the study of a defect (r2SCAN, along one configuration coordinate) predicts that a substitutional Fe impurity at the Al site in YAl7N8 (yttrium aluminum nitride) in #8 has a FWHM of the defect emission band at 300 K of 0.54 eV and a HR factor of the defect of 8.6. the study of a defect (r2SCAN, along one configuration coordinate) gives a substitutional Hg impurity at the Al site in Al17O21N3 in #1 a FWHM of the defect emission band at 300 K of 0.77 eV and a HR factor of the defect of 15.8. the study of a defect (r2SCAN, along one configuration coordinate) gives a substitutional In impurity at the vanadium site in Zn6VO4(PO4)3 in #1 a FWHM of the defect emission band at 300 K of 0.72 eV and a HR factor of the defect of 30.3.